Calculated properties

When IrCo4Ti5 (space group P4/mmm) is calculated with DFT-r2SCAN, the energy above hull is 14 meV/atom, the cohesive energy is 5.47 eV/atom, the states at Fermi level is 0.53 per eV per atom, the unenhanced Sommerfeld coefficient is 12.6 mJ/(mol K²), the density is 8.11 g/cm³ and the formation energy with spin-orbit coupling is -0.523 eV/atom.
We ran DFT-r2SCAN on CoFeTi2Sb2 (space group P-4m2) and found that its energy above hull is 28 meV/atom, its cohesive energy is 4.47 eV/atom, its states at Fermi level is 0.33 per eV per atom, its unenhanced Sommerfeld coefficient is 4.74 mJ/(mol K²), its density is 7.28 g/cm³ and its formation energy with spin-orbit coupling is -0.488 eV/atom.
When Sn2Mg5 (space group Ibam) is calculated with DFT-r2SCAN, the energy above hull is 85 meV/atom, the cohesive energy is 2.29 eV/atom, the states at Fermi level is 0.36 per eV per atom, the unenhanced Sommerfeld coefficient is 5.95 mJ/(mol K²), the density is 3.69 g/cm³ and the formation energy with spin-orbit coupling is -0.138 eV/atom.
When AgCa2Ge3 (space group Fmmm) is calculated with DFT-r2SCAN, the energy above hull is 1 meV/atom, the cohesive energy is 3.66 eV/atom, the states at Fermi level is 0.17 per eV per atom, the unenhanced Sommerfeld coefficient is 2.34 mJ/(mol K²) and the density is 4.94 g/cm³.
When Al2C (space group P-3m1) is calculated with DFT-r2SCAN, the energy above hull is 118 meV/atom, the cohesive energy is 4.99 eV/atom, the states at Fermi level is 0.14 per eV per atom, the unenhanced Sommerfeld coefficient is 0.96 mJ/(mol K²) and the density is 2.98 g/cm³.
When Ni3Ta2B2 (space group Cmmm) is calculated with DFT-r2SCAN, the energy above hull is 111 meV/atom, the cohesive energy is 6.52 eV/atom, the states at Fermi level is 0.43 per eV per atom, the unenhanced Sommerfeld coefficient is 7.07 mJ/(mol K²), the density is 12.09 g/cm³ and the formation energy with spin-orbit coupling is -0.484 eV/atom.
We ran DFT-r2SCAN on Nd2B5 (space group C2/c) and found that its energy above hull is 0.0 meV/atom, its states at Fermi level is 0.25 per eV per atom, its unenhanced Sommerfeld coefficient is 4.20 mJ/(mol K²), its density is 5.94 g/cm³ and its net moment without 4f moments is 0.20 μB per formula unit.
We ran r2SCAN, quasi-harmonic to first order, at constant pressure, with the electrons' part, if any on ordered MgSiAs1.5P0.5 (space group C2) and found that its heat capacity at constant pressure at 300 K by r2SCAN is 87.6 J/(mol K).